monoclinic Sb2O5 (C2/c); r²SCAN+rVV10; crystallographic density Dx: 6.73 g/cm3; ΔE vs. competing phases: -137 meV/atom; E_coh per atom: 4.33 eV per atom; vs measured: density = 6.7 g/cm³, cohesive energy = 4.2 eV per atom
orthorhombic Th4NSe3 (Cmmm); r2SCAN; crystallographic density Dx: 10.12 g/cm3; ΔE vs. competing phases: 134 meV/atom; E_coh per atom: 6.15 eV per atom; DOS(EF): 0.68 per eV per atom
tetragonal Li2B4O7 (I4_1cd); r2SCAN; crystallographic density Dx: 2.41 g/cm3; ΔE vs. competing phases: 1 meV/atom; E_coh per atom: 6.27 eV per atom; vs measured: density = 2.44 g/cm³ (diomignite, natural mineral, directly measured)
melt-quenched amorphous B0.39Zn0.39Si0.22Ox; r²SCAN+rVV10 (remark: a learned potential made the glass); dens.: 3.307 g/cm3; Young modulus: 56.488 GPa; avg. CN of cations: 3.772; average bond length: 1.700 Å; formation energy relative to the pure elements: -2.328 eV per atom
Sr2MgPtO6 (R-3); r2SCAN; crystallographic density Dx: 6.62 g/cm3
melt-quenched amorphous zinc indium tin oxide (In/(Zn+In+Sn) = 0.39, Sn/(Zn+In+Sn) = 0.14); r²SCAN+rVV10 (remark: a learned potential made the glass); dens.: 6.349 g/cm3; Young modulus: 106.758 GPa; avg. CN of cations: 4.996; average bond length: 2.075 Å; formation energy relative to the pure elements: -1.685 eV per atom
melt-quenched amorphous Hf0.54La0.24Al0.11Ti0.11Ox; r²SCAN+rVV10 (remark: a learned potential made the glass); mass density ρm: 7.48 g/cm3
orthorhombic NbTe5 (Cmcm); vdW-DF-cx; crystallographic density Dx: 6.75 g/cm3; ΔE vs. competing phases: 65 meV/atom; DOS(EF): 0.55 per eV per atom
tetragonal ZrVSi (P4/nmm); r2SCAN; crystallographic density Dx: 5.78 g/cm3; ΔE vs. competing phases: -68 meV/atom; E_coh per atom: 5.82 eV per atom; DOS(EF): 0.43 per eV per atom
tetragonal Rh2FeIn (P4/mmm); r2SCAN; crystallographic density Dx: 10.5 g/cm3
HfTaPd6 (P4/mmm); r2SCAN; crystallographic density Dx: 13.34 g/cm3; ΔE vs. competing phases: 29 meV/atom; E_coh per atom: 5.52 eV per atom; DOS(EF): 0.33 per eV per atom
Mn2Fe3Al3 (C2/m); r2SCAN; crystallographic density Dx: 5.86 g/cm3; ΔE vs. competing phases: 56 meV/atom; E_coh per atom: 4.11 eV per atom; DOS(EF): 0.53 per eV per atom